[DFT-PBEsol] zinc-blende ruthenium carbide: cell volume = 91.60 Å³, number of atoms in the cell = 8, volume per atom = 11.45 Å³